Formula & Space group & Method & Remark & Result \\
\hline
La-Cu-Ga compound LaCu$_2$Ga$_3$ & P6/mmm, no. 191 & optB88-vdW & - & unit cell volume (6 atoms) 106.5 Å³; volume per atom 17.76 Å³ \\
Ag2CuNTe4 & I-4 & DFT-r2SCAN & - & unit cell volume 405.7 Å³; number of atoms in the cell 16 \\
silver aluminum indium oxide Ag$_2$AlInO$_4$ & C2/m, no. 12 & DFT-PBEsol & doubtful: it relaxed to a cell whose proportions differ from the given one's by over 8% & volume of the conventional unit cell 204.0 Å³; number of formula units Z 2 \\
gallium indium aluminum nitride Ga$_2$InAl$_2$N$_5$ & R3m, no. 160 & DFT-PBE & - & volume of the unit cell (hexagonal axes) 299.9 Å³; number of atoms in the cell 30 \\
Sr-Au-Zn compound SrAu$_5$Zn & I-4m2, no. 119 & DFT-r2SCAN & - & cell volume 275.1 Å³; number of formula units Z 2 \\
HfI2 & P63/mmc & HSE06+D3 & - & cell volume 168.9 Å³; number of atoms in the cell 6; volume per atom 28.15 Å³ \\
BiLaO$_2$Te & Cmcm, no. 63 & DFT-PBE & - & cell volume V 434.0 Å³; number of formula units Z 4 \\
gallium zirconium sulfide Ga$_2$ZrS$_4$ & P3m1, no. 156 & r²SCAN+rVV10 & - & cell volume 156.5 Å³; number of formula units Z 1 \\
Sc-Fe compound ScFe & Pm-3m, no. 221 & MACE-MPA-0 (machine-learned potential) & - & unit-cell volume (2 atoms) 31.29 Å³ \\
vanadyl arsenate & Cc, no. 9 & DFT-r2SCAN & - & cell volume V (Z = 4) 350.0 Å³ \\
β-PdCu & - & DFT-PBEsol & - & unit-cell volume (Z = 1) 25.96 Å³ \\
sodium hexafluoroantimonate & R-3, no. 148 & r²SCAN+rVV10 & - & volume of the unit cell (hexagonal axes, 24 atoms) 337.0 Å³ \\
La-Pt-Mg-In compound La$_4$Pt$_4$MgIn & P4/m, no. 83 & DFT-PBEsol & - & cell volume V (Z = 1) 239.2 Å³; volume per atom 23.93 Å³ \\
barium manganese tin oxide BaMn$_3$Sn$_4$O$_{12}$ & Im-3, no. 204 & PBE+U & - & unit cell volume (40 atoms) 508.8 Å³ \\
Ti-Rh-Sn compound Ti$_2$Rh$_3$Sn & P-3m1, no. 164 & DFT-r2SCAN & - & cell volume V (Z = 2) 186.6 Å³; volume per atom 15.55 Å³ \\
magnesium zinc oxide Mg$_4$Zn$_3$O$_7$ & R3m, no. 160 & PET-OMat-S+D3(BJ) (machine-learned potential) & - & unit cell volume (hexagonal axes) 403.6 Å³; number of atoms in the cell 42 \\